DFT results

formula & space group & system & method & net spin moment [μ_B/atom] \\
\hline
PuS & P63/mmc & started as NiAs type & r2SCAN & 2.97 \\
Cu4LaSc & No. 191 & - & r2SCAN & 0.00 \\
silver chromium hafnium sulfide (AgCrHfS$_{4}$) & Imma, no. 74 & - & r2SCAN & 0.00 \\
Gd-Mg-Cu-In compound Gd$_{3}$Mg$_{3}$CuIn$_{2}$ & P$\bar{6}$2m, no. 189 & - & r2SCAN & 0.00 \\